Simulation summary

Within r2SCAN+D4, Sb₄O₅I₂ (P2₁/c) is found to have a shear modulus μ of 18 GPa and an elastic modulus of 47 GPa.

TaFe3 (R-3m) was studied in r2SCAN meta-GGA, where its shear modulus μ equals 63 GPa and its elastic modulus equals 170 GPa.

Pb2CdO2I2 (C2/m) was studied in r2SCAN+rVV10, where its shear modulus μ equals 17 GPa and its elastic modulus equals 43 GPa.

ilmenite-type NiMnO₃ was studied in r2SCAN+U, where its shear modulus μ equals 109 GPa and its elastic modulus equals 277 GPa.